hexagonal BaSrSn2S6 [P-6m2] | GGA-PBE | cell volume V: 267.1 Å³ | number of formula units Z: 1 | volume per atom: 26.71 Å³
triclinic CuP3O8 [P-1] | r²SCAN+rVV10 | volume of the unit cell (Z = 2): 297.6 Å³
tetragonal Sc4CSe2S [I-4m2] | GGA-PBEsol | unit cell volume: 277.9 Å³ | number of atoms in the cell: 16
trigonal InAl3N2As2 [P3m1] | vdW-DF2 | volume of the unit cell: 152.8 Å³ | number of formula units Z: 1
orthorhombic Ca4AgZn3 [Pmm2] | r²SCAN | volume of the unit cell (8 atoms): 211.1 Å³ | volume per atom: 26.39 Å³
monoclinic MgPb5SSe5 [P2/m] | HSE | unit cell volume: 329.7 Å³ | number of atoms in the cell: 12
orthorhombic In3AlAs4 [Fmm2] | HSE | unit cell volume: 861.6 Å³ | number of formula units Z: 4
orthorhombic CsLiUTe3 [Cmcm] | r²SCAN+rVV10 | cell volume V: 864.7 Å³ | number of formula units Z: 4 | volume per atom: 36.03 Å³